Calculated properties

GaGeV$_4$ (space group P4/mmm), (110) surface, thickness t = 8.9 Å by PBEsol+DMFT => electronic specific-heat coefficient γ 53.088 mJ/(mol K²)
Al$_4$Ti$_3$Zn$_2$ (space group C2/m) by r2SCAN => convex hull distance ΔE$_{hull}$ 50 meV per atom, E$_{coh}$ 3.85 eV atom⁻¹, total DOS at the Fermi energy 0.39 per eV per atom, bare Sommerfeld coefficient 8.19 mJ/(mol K²), ρ 4.55 g/cm^3
VPd14Sn (space group P4/mmm) by r2SCAN => convex hull distance ΔE$_{hull}$ 31 meV per atom, E$_{coh}$ 4.28 eV atom⁻¹, total DOS at the Fermi energy 1.05 per eV per atom, bare Sommerfeld coefficient 39.5 mJ/(mol K²), ρ 11.42 g/cm^3, E$_{form}$ (SOC) -0.200 eV atom⁻¹
Cd$_2$Ni$_3$Pd$_3$ (space group P$\bar{6}$m2), superlattice with a 1 + 1 repeat by PBEsol+DMFT => electronic specific-heat coefficient γ 75.192 mJ/(mol K²)
Gd$_2$O$_2$OsP$_2$Ru (space group P$\bar{4}$m2) by r2SCAN => convex hull distance ΔE$_{hull}$ 0.0 meV per atom, E$_{coh}$ 6.48 eV atom⁻¹, total DOS at the Fermi energy 0.23 per eV per atom, bare Sommerfeld coefficient 4.40 mJ/(mol K²), ρ 9.08 g/cm^3, E$_{form}$ (SOC) -2.108 eV atom⁻¹
LiNO3 (space group R-3c) by r2SCAN => heat capacity at constant volume (50 K) 10.5 J/(mol K), heat capacity at constant volume (100 K) 36.0 J/(mol K), heat capacity at constant volume (200 K) 63.5 J/(mol K), heat capacity at constant volume (298 K) 78.5 J/(mol K), heat capacity at constant volume (600 K) 103.5 J/(mol K), heat capacity at constant volume (1000 K) 115.5 J/(mol K) [measured: heat capacity 83.3 J/(mol K) (298 K)]
B19 PtV (space group Pmma) by PBEsol+DMFT => electronic specific-heat coefficient γ 6.512 mJ/(mol K²)
ScSe$_2$Tb (space group R$\bar{3}$m) by r2SCAN, harmonic, at constant volume => harmonic vibrational heat capacity at 298 K calculated with r2SCAN 95.6 J/(mol K)
NZr$_3$ (space group R$\bar{3}$c) by r2SCAN => convex hull distance ΔE$_{hull}$ 13 meV per atom, E$_{coh}$ 6.49 eV atom⁻¹, total DOS at the Fermi energy 0.78 per eV per atom, bare Sommerfeld coefficient 7.36 mJ/(mol K²), ρ 6.55 g/cm^3
Al$_8$CoZr$_2$ (space group P4/mmm) by r2SCAN => convex hull distance ΔE$_{hull}$ 3 meV per atom, E$_{coh}$ 4.58 eV atom⁻¹, total DOS at the Fermi energy 0.27 per eV per atom, bare Sommerfeld coefficient 7.2 mJ/(mol K²), ρ 4.22 g/cm^3
Ti2MnFe3 (space group P63/mmc) by r2SCAN => E$_{coh}$ 4.61 eV atom⁻¹, total DOS at the Fermi energy 0.47 per eV per atom, bare Sommerfeld coefficient 6.60 mJ/(mol K²), ρ 6.51 g/cm^3
ikunolite (Bi$_4$S$_3$) by r2SCAN+rVV10 => convex hull distance ΔE$_{hull}$ 42 meV per atom, E$_{coh}$ 3.06 eV atom⁻¹, total DOS at the Fermi energy 0.12 per eV per atom, bare Sommerfeld coefficient 2.03 mJ/(mol K²), ρ 7.76 g/cm^3, E$_{form}$ (SOC) -0.224 eV atom⁻¹ [measured: density 7.97 g/cm³ (ikunolite, natural mineral, about 8% of S replaced by Se, X-ray cell)]
BaPd3Sn (space group Imma) by r2SCAN => convex hull distance ΔE$_{hull}$ 35 meV per atom, E$_{coh}$ 4.15 eV atom⁻¹, total DOS at the Fermi energy 0.43 per eV per atom, bare Sommerfeld coefficient 5.10 mJ/(mol K²), ρ 7.94 g/cm^3, E$_{form}$ (SOC) -0.627 eV atom⁻¹
AuNi$_2$Sb$_2$Sn$_2$ (space group R$\bar{3}$m), (0001) surface, thickness t = 8.8 Å by PBEsol+DMFT => electronic specific-heat coefficient γ 12.502 mJ/(mol K²)
Ga$_3$Sc$_5$ (space group C2/m) by r2SCAN => convex hull distance ΔE$_{hull}$ 9 meV per atom, E$_{coh}$ 4.18 eV atom⁻¹, total DOS at the Fermi energy 0.80 per eV per atom, bare Sommerfeld coefficient 15.04 mJ/(mol K²), ρ 4.31 g/cm^3
Ga$_2$OTi$_6$ (space group Fm$\bar{3}$m) by r2SCAN => vibrational entropy S$_{vib}$ at T = 50 K 10.8 J/(mol K), vibrational entropy S$_{vib}$ at T = 100 K 55.8 J/(mol K), vibrational entropy S$_{vib}$ at T = 200 K 153.9 J/(mol K), vibrational entropy S$_{vib}$ at T = 298 K 228.6 J/(mol K), vibrational entropy S$_{vib}$ at T = 600 K 375.3 J/(mol K), vibrational entropy S$_{vib}$ at T = 1000 K 487.8 J/(mol K)